Computed values

We ran rVV10 on TiSnS2Se2 [No. 164] and found that its cell volume is 140.5 Å³, its number of atoms in the cell is 6 and its volume per atom is 23.41 Å³. We ran PBEsol on lonsdaleite (C) [No. 194] and found that its conventional cell volume is 22.50 Å³ and its number of atoms in the cell is 4. When Pb4SSeTe2 [Pm] is calculated with rVV10, the cell volume V is 266.1 Å³ and the number of atoms in the cell is 8. We ran r2SCAN on Co2Ag2CuNi [No. 12] and found that its unit cell volume is 317.8 Å³ and its number of formula units Z is 4. When SrLa2O4 [No. 227] is calculated with HSE06, the cell volume is 1092 Å³ and the number of atoms in the cell is 56. When TiP4 [No. 12] is calculated with vdW-DF3-opt1, the cell volume V (10 atoms) is 167.7 Å³ and the volume per atom is 16.77 Å³. We ran r2SCAN+rVV10 on TeO2 [C2/c] and found that its conventional cell volume is 183.8 Å³, its number of formula units Z is 4 and its volume per atom is 15.32 Å³. When LiPbVO4 [No. 11] is calculated with r2SCAN+rVV10, the cell volume is 193.3 Å³, the number of atoms in the cell is 14 and the volume per atom is 13.81 Å³. We ran r2SCAN on SrLaAlO4 [Cmcm] and found that its volume of the unit cell (Z = 4) is 355.3 Å³. We ran PET-OMAD-S (machine-learned potential) on Au [Im-3m] and found that its cell volume V (2 atoms) is 33.96 Å³ and its volume per atom is 16.98 Å³. We ran PET-OMat-S (machine-learned potential) on MgCdHgZnO4 [Cm] and found that its unit-cell volume is 236.2 Å³ and its number of atoms in the cell is 16. When Ca2AcCu2Si2 [No. 12] is calculated with r2SCAN, the unit-cell volume is 671.2 Å³ and the number of atoms in the cell is 28. When Zn4Se3Te [No. 156] is calculated with PBEsol, the unit cell volume is 190.2 Å³ and the number of atoms in the cell is 8. When C11H9ClN2 [No. 2] is calculated with r2SCAN+rVV10, the cell volume V is 451.3 Å³ and the number of atoms in the cell is 46. When Ta2BSe2 [P-3m1] is calculated with r2SCAN+rVV10, the cell volume V (Z = 1) is 89.85 Å³. When Na3Sr2RuO6 [No. 12] is calculated with r2SCAN, the volume of the conventional unit cell (24 atoms) is 336.0 Å³. When Sr4ZnIr3O12 [No. 2] is calculated with r2SCAN, the volume of the conventional unit cell (20 atoms) is 246.0 Å³ and the volume per atom is 12.30 Å³. We ran HISS on Zr6Ti4CuAg [I4/mmm] and found that its unit cell volume (24 atoms) is 479.9 Å³. We ran r2SCAN on Cd2Ti3O8 [C2/m] and found that its unit-cell volume (26 atoms) is 312.5 Å³ and its volume per atom is 12.02 Å³. When HfZr3Ta2Nb2Ge4 [No. 5] is calculated with r2SCAN, the unit cell volume (24 atoms) is 444.8 Å³. We ran PBEsol on Ag2Al2TeSe3 [Pm] and found that its cell volume V is 206.4 Å³ and its number of formula units Z is 1. We ran PBE on YTaO4 [No. 12] and found that its volume of the conventional unit cell (Z = 4) is 368.5 Å³. We ran PBEsol on BaCaPb [No. 62] and found that its volume of the conventional unit cell is 451.2 Å³ and its number of atoms in the cell is 12. We ran MACE-MPA-0 (machine-learned potential) on NaH2AlCO5 [Imma] and found that its unit cell volume (Z = 4) is 407.3 Å³ and its volume per atom is 10.18 Å³. When Zr2Hg [I4/mmm] is calculated with PBEsol, the cell volume V is 130.2 Å³ and the number of atoms in the cell is 6. When Zn2P2S6 [No. 12] is calculated with optB86b-vdW, the unit-cell volume is 396.6 Å³, the number of atoms in the cell is 20 and the volume per atom is 19.83 Å³. When BaSnCO [No. 156] is calculated with SevenNet-0 (machine-learned potential), the conventional cell volume is 81.37 Å³, the number of atoms in the cell is 4 and the volume per atom is 20.34 Å³. When Ti3S2 [No. 155] is calculated with LDA, the cell volume V (hexagonal axes) is 233.3 Å³ and the number of formula units Z is 3. We ran PBEsol on Sr8AuN4 [No. 166] and found that its unit cell volume (hexagonal axes, Z = 3) is 1079 Å³. When Sc2ZnAl [No. 51] is calculated with r2SCAN, the volume of the unit cell (8 atoms) is 150.8 Å³. We ran PBE on Sm2CrO6 [No. 15] and found that its cell volume is 479.5 Å³, its number of formula units Z is 4 and its volume per atom is 13.32 Å³. When Pd4Ag2Au [No. 71] is calculated with PBEsol, the unit cell volume is 216.1 Å³ and the number of atoms in the cell is 14.